Calculated properties

1. Sr₂AlBiO₆ (space group I4/m): r²SCAN+D3(BJ) volume of the conventional unit cell 247.8 Å³, number of formula units Z 2, volume per atom 12.39 Å³
2. W2CoNiSi2 (space group R-3m): GGA-PBEsol volume of the conventional unit cell (hexagonal axes) 263.2 Å³, number of atoms in the cell 18
3. Sr₃AsBr₃ (space group Pm-3m): GGA-PBEsol volume of the conventional unit cell 236.8 Å³, number of atoms in the cell 7, volume per atom 33.83 Å³
4. KC₂HO₂N₁₀·H₂O (space group P2₁/c): r²SCAN volume of the conventional unit cell 903.6 Å³, number of atoms in the cell 76, volume per atom 11.89 Å³
5. TlGaPAs (space group Ima2): GGA-PBEsol volume of the conventional unit cell 793.1 Å³, number of formula units Z 8
6. SrMoO3 (space group C2/m): BEEF-vdW volume of the conventional unit cell 259.2 Å³, number of atoms in the cell 20, volume per atom 12.96 Å³
7. Zn4SSe3 (space group Pmm2): rev-vdW-DF2 volume of the conventional unit cell 166.0 Å³, number of formula units Z 1
8. La₂C (space group P-3m1): r²SCAN-L volume of the conventional unit cell 83.34 Å³, number of formula units Z 1
9. ScAuO₂ (space group R-3m): PBEsol+U volume of the conventional unit cell (hexagonal axes) 162.5 Å³, number of formula units Z 3, volume per atom 13.55 Å³
10. WNb₂SnS₈ (space group C2/m): PET-OMAD-S (machine-learned potential) volume of the conventional unit cell (24 atoms) 487.2 Å³
11. Ca5MgFe4(CO3)12 (space group P-1): r²SCAN volume of the conventional unit cell 634.5 Å³, number of atoms in the cell 58, volume per atom 10.94 Å³
12. Sc₂CSe (space group P6₃/mmc): HSE volume of the conventional unit cell (Z = 2) 130.2 Å³
13. TaZrTi₂N₄ (space group C2/m): GGA-PBEsol volume of the conventional unit cell (16 atoms) 163.5 Å³, volume per atom 10.22 Å³
14. Li₃Mo₂N₄ (space group Pmc2₁): r²SCAN volume of the conventional unit cell 166.5 Å³, number of atoms in the cell 18, volume per atom 9.250 Å³
15. pyrite-type NiAs₂: r²SCAN volume of the conventional unit cell (Z = 4) 190.1 Å³
16. SrCaFe₂O₄ (space group P4/mmm): r²SCAN+U+rVV10 volume of the conventional unit cell 103.8 Å³, number of formula units Z 1